First-principles data

With r²SCAN, we obtain for Ti5GaSi2 (I4/mcm) a maximum spin moment within an atomic sphere of 0.54 μ_B and a relative energy of the lowest-lying non-altermagnetic spin structure (lowest altermagnet taken as zero) of -12 meV per magnetic atom.
With G₀W₀@r2SCAN, we obtain for SiTe2 (P-3m1) a G0W0 electron lifetime at 2 eV of 3.7 fs, an inelastic mean free path of electrons at 2 eV from one-shot GW of 2.0 nm, an inelastic mean free path of electrons at 5 eV from one-shot GW of 1.7 nm, a hot-hole lifetime at 2 eV (G0W0) of 2.9 fs and a hole IMFP at 2 eV (G0W0) of 2.18 nm.
With r2SCAN+rVV10, we obtain for non-crystalline titanium bismuth oxide (Ti0.51Bi0.49O1.755) (remark: a learned potential made the glass) an average Z*(Bi) of 4.48 e, an average Z*(O) of -2.69 e and an average Z*(Ti) of 4.93 e.
Calculations on the neutral Sr vacancy (Vac_{Sr}) in SrV3O7 (strontium vanadium oxide) (No. 62) (μ_Sr at the Sr-rich limit) with r2SCAN+U yield a ΔE_f of 7.24 eV.
With r²SCAN, we obtain for La6C2NCl3 (No. 12) a ħω_p of 3.28 eV, an rms Fermi velocity ⟨v_F²⟩^(1/2) of 4.73 ×10⁵ m/s, a λ × ρ_0 of 23.7 ×10⁻¹⁶ Ω m², a minimum unscreened plasma frequency of 1.24 eV, a maximum plasma frequency of 3.92 eV and a ρλ along the most favorable axis of 16.8 ×10⁻¹⁶ Ω m².
With r²SCAN, we obtain for CrB-type NdPt an elastic shear modulus of 31.9 GPa, an elastic modulus of 86.5 GPa, a transverse contraction ratio of 0.36, a theoretical density of 11.7 g/cc, a bulk modulus under hydrostatic loading of 99.5 GPa and a universal elastic anisotropy index of 0.40.
Calculations on MgTiF6 (magnesium titanium fluoride) (No. 225) with LDA yield a calculated lowest direct band-gap energy E_dir of 4.637 eV.
With r2SCAN+rVV10, we obtain for PdSn4Se3 (palladium tin selenide) (No. 6) a real part of the dielectric function at 633 nm of 7.1 and an optical dielectric constant (imaginary part, 633 nm) of 28.
With r²SCAN, we obtain for HfTa5 intermetallic (No. 65) a mean Bader effective charge Q_B of Hf of 0.93 e and a mean Bader effective charge Q_B of Ta of -0.19 e.
Calculations on BaMgO2 (P4/nmm) with r2SCAN + spin-orbit coupling yield a magnitude of the valence-band spin splitting of 0.00 meV, a linear-in-k valence-band spin-splitting parameter of 0.00 eV Å, a spin splitting Δ_CB of 0.00 meV and a spin-splitting parameter α of the conduction band of 0.00 eV Å.
With PET-OMat-S (machine-learned potential), we obtain for Rb2CuBi intermetallic (No. 63) a Hill-averaged shear modulus G_H of 5.60 GPa, a Young's modulus (Voigt–Reuss–Hill average) of 14.81 GPa, a polycrystalline Poisson's ratio ν (Hill average) of 0.322, a v_L (polycrystal) of 2.125 km s⁻¹, an aggregate shear-wave velocity V_S of 1.090 km s⁻¹ and a Debye temperature Θ_D from the average sound velocity of 107.1 K.
With PET-MAD-S 1.6 (machine-learned potential), we obtain for the (100) face of Au2In2Bi intermetallic (No. 36) (d_slab = 8.6 Å) a surface energy σ of 0.58 J m-2.
With r²SCAN, we obtain for NdTm3S6 (P21/m) a hole effective mass at 3° from [10−1] of 0.34 mₑ, a m_h* (∥ b) of 1.4 mₑ and a hole effective mass at 5° from [101] of 2.0 mₑ.
With r²SCAN, we obtain for La2PdCu3 intermetallic (No. 69) a ρλ figure of merit along the worst transport axis of 16.7 ×10⁻¹⁶ Ω m².
With r²SCAN, we obtain for Rb2MnFe(CN)6 (No. 166) a net magnetization of 0.00 μB per atom.
With EAM (force field), we obtain for NiFe3 intermetallic (No. 47) (remark: doubtful: it relaxed to a cell whose proportions differ from the given one's by over 8%) a lowest zone-center optical phonon frequency (negative if imaginary) of 76.76 cm⁻¹.
With HSE06 + spin-orbit coupling, we obtain for p-type conduction in Ba2HfSe2S2 (No. 139) a thermoelectric power at 900 K and a carrier density of 1e+18 cm⁻³ of 710 μV/K, a thermoelectric power at 900 K and a carrier density of 1e+19 cm⁻³ of 523 μV/K, a thermoelectric power at 900 K and a carrier density of 1e+20 cm⁻³ of 330 μV/K and a thermoelectric power at 900 K and a carrier density of 1e+21 cm⁻³ of 157 μV/K.
With r²SCAN, we obtain for ScCoNi intermetallic (No. 74) a Co quadrupolar coupling magnitude of 30.4 MHz, a highest ν_NQR(Co) of 6.14 MHz, a Ni-site V_zz of -3.47 ×10²¹ V/m², a η_Q(Ni) of 0.03, a Ni quadrupolar coupling magnitude of 13.6 MHz and a highest ν_NQR(Ni) of 6.79 MHz.
With r2SCAN shifted to the HSE06 gap, we obtain for Cs3Sc(AsO4)2 (No. 164) a direct optical absorption onset E_onset at 1 μm⁻¹ of 6.43 eV, a calculated absorption onset relative to the band gap of 0.58 eV, a direct optical absorption onset E_onset at 10 μm⁻¹ of 6.83 eV, a 589 nm absorption coefficient due to k-conserving transitions of 0.00 per μm and a photovoltaic efficiency limit of a 0.5 μm film from direct optical transitions of 0.0 %.
Calculations on SiH2Br2 (C2/c) (at 6 GPa) with PBEsol+D3(BJ) yield a harmonic average of the effective mass of holes over crystal directions of 1.287 mₑ.
Calculations on LiTl2CuSe4 (I-4) with r2SCAN+rVV10 yield an average self-force constant of Li of 48 N/m, an average self-force constant of Tl of 108 N/m, an average self-force constant of Cu of 69 N/m and an average self-force constant of Se of 106 N/m.
Calculations on YMn2O6 (P-31m) with r²SCAN yield an E_f of -2.45 eV/atom.
Calculations on alpha-CuInSe2 with r2SCAN + spin-orbit coupling (remark: The undoped crystal's own electrons and holes change the coefficient by 10 μV/K or more up to 10¹⁹ per cm³ at 300 K, up to 10²⁰ at 600 K and up to 10²⁰ at 900 K, and the second set's often at heavier doping and lower temperature too. Those values, of which some even have their sign reversed, hang on the gap, and on giving electrons and holes the same relaxation time. r2SCAN can close a real gap) yield an intrinsic σ/τ along the a axis at room temperature of 0.47 ×10¹⁸ per Ω m s, an intrinsic σ/τ along the a axis at 600 K of 1.4 ×10¹⁸ per Ω m s, an intrinsic σ/τ along the a axis at 900 K of 2.8 ×10¹⁸ per Ω m s, an undoped electrical conductivity over relaxation time along the c axis at room temperature of 0.43 ×10¹⁸ per Ω m s, an undoped electrical conductivity over relaxation time along the c axis at 600 K of 1.2 ×10¹⁸ per Ω m s and an undoped electrical conductivity over relaxation time along the c axis at 900 K of 2.5 ×10¹⁸ per Ω m s.
With r²SCAN, we obtain for La4Rh2Zn5 intermetallic (No. 10) a real part of the dielectric function at 633 nm of -7.1 and an optical dielectric constant (imaginary part, 633 nm) of 16.